Simulation summary

| Crystal | Space group | Functional | Result |
|---|---|---|---|
| La₂MgMoO₆ | P-1 | r²SCAN+U | elastic constant (C11) 230 GPa; elastic constant (C12) 106 GPa; elastic constant (C13) 113 GPa; elastic constant (C22) 239 GPa; elastic constant (C23) 112 GPa; elastic constant (C33) 268 GPa |
| AgSn2TeSe3 | R-3m | r²SCAN+rVV10 | elastic constant (C11) 80.5 GPa; elastic constant (C12) 54.5 GPa; elastic constant (C13) 39.2 GPa; elastic constant (C33) 56.2 GPa; elastic constant (C44) 8.6 GPa; elastic constant (C14) 8.2 GPa |
| TiNb₂O₆ | C2 | r²SCAN+U | elastic constant (C11) 351 GPa; elastic constant (C12) 141 GPa; elastic constant (C13) 174 GPa; elastic constant (C22) 266 GPa; elastic constant (C23) 167 GPa; elastic constant (C33) 300 GPa |
| BaV(AsO₄)₂ | C2/m | r²SCAN+U | elastic constant (C11) 91.2 GPa; elastic constant (C12) 47.1 GPa; elastic constant (C13) 23.6 GPa; elastic constant (C22) 184 GPa; elastic constant (C23) 40.2 GPa; elastic constant (C33) 97.3 GPa |
| lithium ozonide | Imm2 | r²SCAN and HSE06 | elastic constant (C44) 20.3 GPa; elastic constant (C55) 22.6 GPa; elastic constant (C66) 20.3 GPa |